Simulation summary

crystal & space group & method & result \\
\hline
RaAl2Br6 & R3 & HSE06+D3(BJ) & V/N 35.2 Å³/atom \\
cubic Rh₂Ba & Fd3̄m, #227 & r²SCAN & DOS at the Fermi level 0.81 per eV per atom \\
tetragonal PuLi₃O₄ & I4/mmm, #139 & GGA-PBEsol & V/N 10.0 Å³/atom \\
monoclinic Ag₂Au₃Co₃ & Pm, #6 & PBEsol+DMFT & largest screened d-shell local moment in the paramagnetic phase 1.734 μ_B; maximum instantaneous local moment of a d shell 1.903 μ_B \\
orthorhombic PdCoSr₂O₅ & Cmc2₁, #36 & HSE & calculated band gap 1.26 eV \\
Sr5Nb5O16 & Pmn21 & r²SCAN & mean Bader atomic volume of strontium 16.8 Å³; mean Bader atomic volume of niobium 11.5 Å³; mean Bader atomic volume of oxygen 14.5 Å³ \\
orthorhombic La₂Li₂Ge₃ & Cmcm, #63 & r²SCAN & CIELAB lightness L* 74; CIELAB a* 0.00; CIELAB b* 1; CIELAB chroma 1 \\
trigonal TaCrYO₆ & P3̄1c, #163 & r2SCAN+U & 2p-projected electron count per O site in the occupied bands 4.9; occupied O 2p band center relative to the valence band maximum -2.88 eV \\